## Mg2Rh (I4/mmm), neutral Rh vacancy, 27-atom cell
r²SCAN results
average outward movement of the atoms coordinating the defect site: -0.017 Å
greatest distance moved by any host atom: 0.056 Å

## Ti2MoCu (Fm-3m, no. 225), neutral antisite molybdenum on the titanium sublattice, 32-atom supercell
r²SCAN results
average outward movement of the atoms coordinating the defect site: -0.005 Å
greatest distance moved by any host atom: 0.036 Å